Calculated properties

CuPt-ordered AlGaAs<sub>2</sub>
functional: r2SCAN+rVV10
volume of the conventional unit cell (hexagonal axes): 271.6 Å³
number of formula units Z: 3

Sn<sub>3</sub>In<sub>4</sub>Au<sub>4</sub>Sb (space group Pm)
functional: DFT (PBEsol)
conventional cell volume (Z = 1): 290.1 Å³

WNbSe<sub>4</sub> (space group P-3m1)
functional: rev-vdW-DF2
cell volume (12 atoms): 255.5 Å³
volume per atom: 21.29 Å³

Cs<sub>2</sub>AsP<sub>2</sub> (space group C2/m)
functional: DFT (PBEsol)
unit cell volume (Z = 4): 722.9 Å³

CuInSe2 (space group P-4m2)
functional: BEEF-vdW
unit cell volume (4 atoms): 104.4 Å³
volume per atom: 26.11 Å³

Nb<sub>2</sub>TiSbTe<sub>6</sub> (space group Fmm2)
functional: r2SCAN+rVV10
volume of the unit cell: 1914 Å³
number of formula units Z: 8
volume per atom: 23.93 Å³

SnPb<sub>2</sub>S<sub>3</sub> (space group P-3m1)
functional: DFT (PBEsol)
volume of the conventional unit cell (6 atoms): 150.2 Å³

NaMgN (space group Ama2)
functional: DFT (r2SCAN)
cell volume: 201.3 Å³
number of atoms in the cell: 12

La4GaAsSe2 (space group P2/m)
functional: r2SCAN+rVV10
cell volume V (Z = 1): 234.8 Å³
volume per atom: 29.35 Å³

ThCoPb (space group P-62m)
functional: PET-OMat-S (machine-learned potential)
volume of the unit cell (9 atoms): 200.4 Å³
volume per atom: 22.27 Å³

Sn<sub>2</sub>Mn<sub>4</sub>Mg<sub>4</sub>SiGe (space group Imm2)
functional: DFT (r2SCAN)
cell volume (24 atoms): 460.0 Å³

Gd2Sn2O7 (space group Fd-3m)
functional: DFT (r2SCAN)
unit cell volume: 1150 Å³
number of atoms in the cell: 88

AlTa<sub>3</sub>C<sub>2</sub> MAX phase
functional: MACE-MPA-0 (machine-learned potential)
volume of the unit cell (12 atoms): 157.7 Å³

Pt<sub>4</sub>Ru (space group I4/m)
functional: hybrid DFT (HSE06)
conventional cell volume (10 atoms): 147.2 Å³

Pb<sub>4</sub>SrBaTe<sub>6</sub> (space group C2/m)
functional: rev-vdW-DF2
volume of the conventional unit cell (24 atoms): 900.7 Å³

CaV<sub>2</sub>O<sub>6</sub> (calcium metavanadate) (space group C2/m)
functional: DFT (PBEsol)
unit-cell volume: 262.7 Å³
number of atoms in the cell: 18

Sb<sub>2</sub>Te<sub>3</sub> (antimony telluride) (space group P-3m1)
functional: r2SCAN+rVV10
conventional cell volume (5 atoms): 166.9 Å³
volume per atom: 33.38 Å³

ScZr4N5 (space group C2/m)
functional: DFT (r2SCAN)
cell volume V: 238.2 Å³
number of formula units Z: 2
volume per atom: 11.91 Å³

AlGaP<sub>2</sub> (space group Pmc2<sub>1</sub>)
functional: GFN1-xTB (tight binding)
cell volume V: 175.4 Å³
number of formula units Z: 2

Cr<sub>2</sub>Li<sub>5</sub>H<sub>12</sub> (space group C2/m)
functional: DFT (r2SCAN)
unit-cell volume (38 atoms): 319.6 Å³
volume per atom: 8.410 Å³

CaMg2Ge2 (space group I4/mmm)
functional: DFT (r2SCAN)
unit cell volume: 221.4 Å³
number of formula units Z: 2

CdNa<sub>8</sub>Sb<sub>2</sub>O<sub>10</sub> (space group P-1)
functional: DFT (r2SCAN)
unit cell volume: 256.2 Å³
number of atoms in the cell: 21

AgO (silver(II) oxide) (space group P4/mmm)
functional: DFT (PBE)
volume of the unit cell (Z = 2): 53.76 Å³

MoZr<sub>5</sub> (space group C2/m)
functional: DFT (r2SCAN)
unit cell volume (12 atoms): 261.9 Å³

AlGaNAs (space group P3m1)
functional: DFT-LDA
unit cell volume (Z = 1): 63.42 Å³

PdSe (palladium(II) selenide) (space group P4<sub>2</sub>/mbc)
functional: vdW-DF3-opt2
volume of the conventional unit cell: 963.8 Å³
number of formula units Z: 24

PtIr<sub>3</sub>Nd<sub>2</sub> (space group R-3m)
functional: MS-B86bl
unit cell volume (hexagonal axes): 327.9 Å³
number of formula units Z: 3

Zn5S3Se2 (space group Imm2)
functional: Stillinger-Weber (force field)
unit cell volume: 424.4 Å³
number of formula units Z: 2

Co<sub>3</sub>C<sub>2</sub> (space group P-3m1)
functional: DFT (r2SCAN)
cell volume: 416.0 Å³
number of formula units Z: 8
volume per atom: 10.40 Å³

CoSr<sub>2</sub>B<sub>2</sub>O<sub>7</sub> (space group P-42<sub>1</sub>m)
functional: DFT (r2SCAN)
cell volume: 283.0 Å³
number of atoms in the cell: 24

AlAuSc<sub>2</sub> (space group Amm2)
functional: DFT (r2SCAN)
conventional cell volume (Z = 2): 161.0 Å³

Pb<sub>3</sub>Sb<sub>2</sub>S<sub>4</sub>Te<sub>2</sub> (space group R-3m)
functional: optB88-vdW
unit-cell volume (hexagonal axes, Z = 3): 940.7 Å³